First-principles data

[MACE-MPA-0 (machine-learned potential)] CuInSe2 [Pmm2, #25]: volume of the conventional unit cell = 101.6 Å³, number of atoms in the cell = 4
[PET-MAD-S 1.6 (machine-learned potential)] HfO8Sn3 [P2/m, #10]: cell volume (Z = 1) = 146.4 Å³, volume per atom = 12.20 Å³